Computed values

With PBEsol, we obtain for Zn$_3$CdO$_4$ (R$\bar{3}$m, no. 166) (remark: without LO-TO splitting) an ω$_{max}$(Γ) of 501 cm-1.

Calculations on ZnPdZr$_6$ (I4/mmm, no. 139) with r2SCAN with the coupling to phonons yield a Sommerfeld coefficient γ (r2SCAN, SOC-corrected where applicable) of 16.18 mJ/(mol K²).

Calculations on Ba$_4$SeTe$_3$ (Cmmm, no. 65) (biaxially strained by +1.6% in the (001) plane) with r2SCAN yield a low-frequency dielectric constant of 13.

With r2SCAN+rVV10, we obtain for In$_2$Na$_2$As$_3$ (C2/m, no. 12) a N_5s(E$_F$) of In in states/(eV·In atom) of 0.058, a N_5p(E$_F$) of In in states/(eV·In atom) of 0.036, a N_4s(E$_F$) of As in states/(eV·As atom) of 0.010 and a N_4p(E$_F$) of As in states/(eV·As atom) of 0.21.

Calculations on SnBa$_4$P (P4/mmm, no. 123) with HSE06 yield a D(E) averaged from about 0.2 eV below to about 0.2 eV above E$_F$ of 0.510 states/eV per atom.

Calculations on MgGeBr$_4$ (C2/m, no. 12) with r2SCAN+rVV10 yield a principal EFG component V$_{zz}$ at the Mg site of 0.155 ×10²¹ V/m², a η of the EFG at Mg of 0.16, an absolute value of the nuclear quadrupole coupling constant of magnesium of 0.744 MHz, a highest nuclear quadrupole resonance frequency of magnesium of 0.222 MHz, a principal EFG component V$_{zz}$ at the Ge site of 0.86 ×10²¹ V/m² and a η of the EFG at Ge of 0.08.

Calculations on Pt5TlAs (P4/mmm) with r2SCAN yield a DOS(E$_F$) of 0.17 per eV per atom.

With r2SCAN, we obtain for Au$_8$AgCuBa$_4$Sb$_6$ (I$\bar{4}$2m, no. 121) a ΔE$_{mix}$ vs. P$\bar{4}$m2 Ba$_2$AgAu$_4$Sb$_3$ and P$\bar{4}$m2 Ba$_2$CuAu$_4$Sb$_3$ of -2.857 meV/atom.

With revPBE+D3, we obtain for PtAs2 (Pa-3) a polycrystalline shear modulus G of 93.7 GPa, an E$_{iso}$ of 235 GPa, an effective isotropic Poisson ratio of 0.254, an elastic constant C$_{11}$ of 333 GPa, an elastic constant C$_{12}$ of 71.8 GPa and an elastic constant C$_{13}$ of 71.8 GPa.

With r2SCAN, we obtain for Sn$_5$La$_4$Ge$_2$ (P2/m, no. 10) a bare conduction-electron plasma energy E$_p$ of 3.18 eV, a lowest principal unscreened plasma frequency of 2.59 eV, a ħω of the lowest plasmon of 12.98 eV, a plasmonic quality factor −ε$_1$/ε$_2$ at 633 nm of 0.14, a solar-weighted absorptance of an optically thick sample of 41 % and a T$_{lum}$ (film thickness 10 nm) of 26 %.

Calculations on PdRb$_2$H$_6$ (Fm$\bar{3}$m, no. 225) (uniaxial [110] strain of +1.6%) with HSE06+BSE yield a photon energy of the first optically allowed exciton resonance of 3.824 eV and a refractive index at 589 nm including excitonic effects of 1.968.

Calculations on an orthorhombic BaPdS$_2$(110)/trigonal hafnium disulfide (0001) stack with r2SCAN+rVV10 with HSE06 band edges yield a barrier height for holes going from BaPdS$_2$ to HfS$_2$ of 0.901 eV and a barrier height for electrons going from HfS$_2$ to BaPdS$_2$ of 0.258 eV.

Calculations on As23Se2S24Br23 (P1) with HSE06+D3 yield a magnetization M of 0.0 μB/atom.

Calculations on MnLaO$_4$ (I4$_1$/amd, no. 141) with r2SCAN+U yield an ab-plane effective electron mass of 12 mₑ and an electron mass parallel to the c-axis of 3.0 mₑ.

With r2SCAN+rVV10 with HSE06 band edges, we obtain for an orthorhombic silicon disulfide (010)/orthorhombic InGaN$_2$(100) [wurtzite (11-20)] stack a barrier height for holes going from SiS$_2$ to InGaN$_2$ of -1.21 eV and a barrier height for electrons going from InGaN$_2$ to SiS$_2$ of 1.07 eV.

With HSE06, we obtain for O on N's site in beta-Si3N4 (P63/m) (remark: the host may rearrange around O_N(-1)) a net magnetic moment of the defect with charge -1 of 0 μB.

With HSE06, we obtain for Cd$_4$OSe$_3$ (P$\bar{4}$3m, no. 215) a cell volume per atom of 25 A^3/atom.

Calculations on calcium ferrite-type CaAl$_2$O$_4$ (evaluated at temperature T = 600 K) with r2SCAN yield a median mean free path Λ of thermal energy carriers of 6.7 nm, a median group speed of heat-conducting phonon modes of 4.8 km/s and a median lifetime of the phonons responsible for heat conduction of 1.4 ps.

Calculations on SnScRbBr$_6$ (P312, no. 149) with r2SCAN+rVV10 yield an average Bader volume of Rb of 29.4 Å³, an average Bader volume of Sc of 10.5 Å³, an average Bader volume of Sn of 23.4 Å³ and an average Bader volume of Br of 41.8 Å³.

Calculations on Mn$_5$CuSe$_8$ (F$\bar{4}$3m, no. 216) with r2SCAN yield a Cu 3d orbital occupancy per atom of 9.7, a mean energy of the filled copper 3d states measured from the Fermi level of -2.39 eV, a Mn 3d orbital occupancy per atom of 5.3, a mean energy of the filled manganese 3d states measured from the Fermi level of -3.63 eV, a Se 4p orbital occupancy per atom of 4.8 and a mean energy of the filled selenium 4p states measured from the Fermi level of -3.32 eV.

Calculations on Ca$_2$MgC$_3$O$_9$ (P31c, no. 159) with r2SCAN (remark: without LO-TO splitting) yield an ω$_{max}$(Γ) of 1452 cm-1.

Calculations on indium sulfide (Cmc2$_1$, no. 36) with r2SCAN and r2SCAN+rVV10 (remark: signs depend on the cell's orientation) yield an electronic EO coefficient r$_{23}$^el of 0.97 pm/V, an electronic EO coefficient r$_{33}$^el of -0.67 pm/V, an electronic EO coefficient r$_{42}$^el of 0.76 pm/V, an electronic EO coefficient r$_{51}$^el of 0.05 pm/V and an electronic EO coefficient r$_{13}$^el of 0.05 pm/V.

With r2SCAN, we obtain for Ra2HfSnO6 (Fm-3m) a highest nuclear quadrupole resonance frequency of oxygen of 1.16 MHz.

With r2SCAN with spin–orbit coupling, we obtain for cubic magnesium silicide (remark: The undoped crystal's own electrons and holes change the coefficient by 10 μV/K or more up to 10¹⁹ per cm³ at 600 K and up to 10¹⁹ at 900 K, and the second set's often at heavier doping and lower temperature too. Those values, of which some even have their sign reversed, hang on the gap, and on giving electrons and holes the same relaxation time. r2SCAN usually makes a gap too narrow. HSE06 gives these bands a gap of 0.55 eV) an intrinsic Seebeck coefficient at 300 K of -99 μV K⁻¹, an intrinsic Seebeck coefficient at 600 K of -30 μV K⁻¹ and an intrinsic Seebeck coefficient at 900 K of -23 μV K⁻¹.